Simulation summary

Crystal	Space group	Method	Result
orthorhombic CaZn	Cmcm, orthorhombic	MACE-MPA-0 (machine-learned potential)	unit cell volume (8 atoms) 210.5 Å³; volume per atom 26.31 Å³
orthorhombic Sc3NiSn2	Pnma, orthorhombic	r2SCAN	unit cell volume 508.3 Å³; number of formula units Z 4
Y3Pd7Au2	P4/mmm	r2SCAN+rVV10	cell volume 208.0 Å³; number of formula units Z 1
RaTe	Fm-3m	SCAN+rVV10	unit cell volume (Z = 4) 375.5 Å³; volume per atom 46.94 Å³